Calculated properties

Bi5CoFe4O15 [P1] | r2SCAN+U | total magnetic moment: 1.0 μB per formula unit
FeCoNi2 [Pmm2] | PBEsol (remark: another spin order may be lower) | total magnetic moment: 5.45 μB per formula unit
CsLaIrO6 [P312] | r2SCAN | total magnetic moment: 0.00 μB per formula unit
MnCoPt2 [P2/m] | r2SCAN | total magnetic moment: 0.00 μB per formula unit
Ba4GeSb4 [P-43n] | r2SCAN+rVV10 | total magnetic moment: 0.00 μB per formula unit
YPu2F8 [C2/m] | r2SCAN | total magnetic moment: 11.0 μB per formula unit
TiNbZn6 [Fm-3m] | r2SCAN | total magnetic moment: 1.50 μB per formula unit
CuCrSe2 [R3m] | v2-sregTM (remark: other calculations of this phase find no net moment) | total magnetic moment: 3.00 μB per formula unit
B2CoNi [P4/mmm] | LDA (remark: another spin order may be lower) | total magnetic moment: 0.62 μB per formula unit
LaIn3 [P63/mmc] | PBE | total magnetic moment: 0.00 μB per formula unit
MnMoSe3Te [Pm] | HSE06 (remark: doubtful; another spin order may be lower) | total magnetic moment: 1.50 μB per formula unit
FeSnAs [Pmn21] | r2SCAN+rVV10 | total magnetic moment: 0.00 μB per formula unit
KRuO3 [P21/c] | PBEsol (remark: doubtful: the cell isn't fully relaxed) | total magnetic moment: 0.2 μB per formula unit
mawbyite (PbFe2(AsO4)2(OH)2) | r2SCAN | total magnetic moment: 0.00 μB per formula unit
Mn2STe [P3m1] | HSE06 | total magnetic moment: 0.00 μB per formula unit
MnCo5Pt4 [C2/m] | r2SCAN | total magnetic moment: 15.24 μB per formula unit
V3Co3Ni17P6 [R3m] | r2SCAN | total magnetic moment: 5.50 μB per formula unit
InCl [Cmcm] | r2SCAN+rVV10 | total magnetic moment: 0.00 μB per formula unit
V3PtSi4 [Pm] | r2SCAN (remark: another spin order may be lower) | total magnetic moment: 2.89 μB per formula unit
YSc5In2 [Pbam] | r2SCAN | total magnetic moment: 3.75 μB per formula unit
Ti2Pd2Au [Cmcm] | r2SCAN | total magnetic moment: 0.00 μB per formula unit
K2NiO3 [Imma] | r2SCAN+U | total magnetic moment: 0.00 μB per formula unit
Au2CrInO4 [C2/m] | TM (remark: not the ground state) | total magnetic moment: 0.00 μB per formula unit
Cs4MgCr3Br12 [Im-3] | r2SCAN | total magnetic moment: 12.0 μB per formula unit